With Stillinger-Weber (force field), we obtain for trigonal CdZnSSe (P3m1, no. 156) a bulk elastic modulus of 69 GPa.